First-principles data

Formula, Symmetry, System, Theory, Remark, Result, experimental value
As6In7N, "R3m, rhombohedral", -0.8% biaxial strain in the (0001) plane, DFT (r2SCAN), -, theoretical band gap 0.0 eV, -
TaO2, Pbca, -, r2SCAN+SOC, "The undoped crystal's own electrons and holes change the coefficient by 10 μV/K or more up to 10²¹ per cm³ at 300 K, up to 10²¹ at 600 K and up to 10²¹ at 900 K, and the second set's often at heavier doping and lower temperature too. Those values, of which some even have their sign reversed, hang on the overlap, and on giving electrons and holes the same relaxation time. r2SCAN can close a real gap", undoped Seebeck coefficient (300 K) -30 μV/K; undoped Seebeck coefficient (600 K) -39 μV/K; undoped Seebeck coefficient (900 K) -49 μV/K, -
Ag2Ba3Zn4, "C2/m, monoclinic", -, DFT (r2SCAN), -, elastic constant (C11) 42.8 GPa; elastic constant (C12) 28.3 GPa; elastic constant (C13) 26.6 GPa; elastic constant (C22) 55.4 GPa; elastic constant (C23) 29.0 GPa; elastic constant (C33) 45.6 GPa, -
Hf3GeO8, I-42m, -, DFT (r2SCAN), -, mean on site force constant (Hf) 367 N/m; mean on site force constant (Ge) 524 N/m; mean on site force constant (O) 255 N/m, -
C6H6KLiO7, "P-1, triclinic", -, r2SCAN+rVV10 shifted to the HSE06 gap, -, refractive index at long wavelengths 1.60; electronic permittivity 2.55; refractive index at 589 nm 1.61; birefringence at long wavelengths 0.123; birefringence at 589 nm 0.130; Abbe number 64, -
Ca2LaS4Y, "P2/m, monoclinic", -, DFT (r2SCAN), -, elastic constant (C44) 61.7 GPa; elastic constant (C55) 61.1 GPa; elastic constant (C66) 48.4 GPa; elastic constant (C15) -20.3 GPa; elastic constant (C25) 20.9 GPa; elastic constant (C35) 0.3 GPa, -
VW, Fd-3m, -, DFT (r2SCAN), -, volume 15 Å³/atom, -
HfO5Y2, "C2/c, monoclinic", -, hybrid DFT (HSE06), -, formation energy -3.7 eV/atom, -
K2Na3GaBr6, C2/m, -, r2SCAN+rVV10, -, electron mass (along b) 0.51 m_e; electron mass (along c) 1.1 m_e; electron mass (normal to the bc plane) 19 m_e, -
La2N3Ta, "C2/c, monoclinic", -, DFT (r2SCAN), -, field gradient Vzz (Ta) -21.6 ×10²¹ V/m²; field gradient's asymmetry (Ta) 0.57; quadrupole coupling size (Ta) 1653 MHz; highest NQR line (Ta) 342 MHz, -
Al2CuMnPt2Ti2, "P-4m2, tetragonal", "Si_Al, 1 in 8", DFT (r2SCAN), -, lattice constant a 4.276 Å; lattice constant c 6.086 Å; mean distance from the doped site to its 8 nearest neighbours 2.588 Å; change in volume per atom -0.344 %, -
beryllium orthosilicate, "R-3, rhombohedral", -, "r2SCAN, quasi-harmonic to first order", -, mean linear thermal expansion at 300 K by r2SCAN 3.1 10⁻⁶/K; mean linear thermal expansion from 300 to 1000 K by r2SCAN 5.6 10⁻⁶/K; mean Grüneisen parameter at 300 K by r2SCAN 0.67; thermal pressure coefficient at 300 K by r2SCAN 1.71 MPa/K, "linear thermal expansion coefficient = 6.39 10⁻⁶/K (phenacite), Grüneisen parameter = 1.02 (phenacite, high-temperature limit, thermal expansion)"
WPd12Al3, P4/mmm, -, DFT (r2SCAN), -, resistivity times mean free path along worst axis 44.7 ×10⁻¹⁶ Ω m², -
Li2O, Pnma, O 1s core level, hybrid DFT (HSE06), -, binding energy from the valence band top 526.56 eV, -
wurtzite InAs, P63mc, -, r2SCAN+rVV10, -, vibrational free energy (50 K) 26 meV/atom; vibrational free energy (100 K) 21 meV/atom; vibrational free energy (200 K) -3 meV/atom; vibrational free energy (298 K) -38 meV/atom; vibrational free energy (600 K) -187 meV/atom; vibrational free energy (1000 K) -445 meV/atom, -
CuAu-ordered copper aluminum selenide, "P-4m2, tetragonal", -, DFT-PBEsol, -, lowest optical phonon at the zone centre (negative if imaginary) 67.65 cm⁻¹; mean lattice thermal conductivity at 300 K 9.017 W/(m K); lattice thermal conductivity across the c axis at 300 K 9.684 W/(m K); lattice thermal conductivity along the c axis at 300 K 7.684 W/(m K); mean lattice thermal conductivity at 300 K with a single isotope of each element 9.192 W/(m K), -